First-principles data

Al2Sn2TeSe (P2/m); r²SCAN+rVV10; mean distance from the Sn site to its 4 nearest neighbours: 2.696 Å